DFT results

- Cd2Al2O5 [No. 46]: r²SCAN volume of the unit cell 398.6 Å³, number of atoms in the cell 36
- Sr2EuSbO6 [P21/c]: r²SCAN volume of the unit cell 288.4 Å³, number of formula units Z 2
- Zr2CdAl [P4/mmm]: HSE volume of the unit cell (Z = 1) 81.01 Å³
- La8Co3Ir [No. 8]: r²SCAN volume of the unit cell (Z = 2) 807.1 Å³, volume per atom 33.63 Å³
- Lu12V3In2 [No. 139]: GGA-PBE volume of the unit cell (Z = 2) 880.6 Å³
- Mo2Mn5SiB2 [No. 127]: r²SCAN volume of the unit cell 225.6 Å³, number of formula units Z 2
- tetragonal LaOF [P4/nmm]: revPBE volume of the unit cell (6 atoms) 100.8 Å³
- Sr4GeTe5 [No. 79]: r²SCAN+rVV10 volume of the unit cell (20 atoms) 710.2 Å³, volume per atom 35.51 Å³
- Ti4CuAg11 [No. 221]: r²SCAN volume of the unit cell 265.7 Å³, number of atoms in the cell 16
- sillenite-type Bi12TiO20: revPBE volume of the unit cell (Z = 2) 1152 Å³
- Al2GaPAs2 [No. 44]: DFT-LDA volume of the unit cell 258.8 Å³, number of atoms in the cell 12
- HgZnTe2 [No. 122]: r²SCAN volume of the unit cell 508.2 Å³, number of formula units Z 4, volume per atom 31.76 Å³
- Ti2CN [Pnnm]: GGA-PBEsol volume of the unit cell 77.14 Å³, number of atoms in the cell 8
- La2OsRu2Ni [No. 12]: optB88-vdW volume of the unit cell 223.5 Å³, number of formula units Z 2
- Ti2GeN [P63/mmc]: GGA-PBEsol volume of the unit cell 99.84 Å³, number of atoms in the cell 8
- CaMnReO8 [No. 8]: PET-OMAD-S+D3(BJ) (machine-learned potential) volume of the unit cell 321.5 Å³, number of atoms in the cell 22, volume per atom 14.61 Å³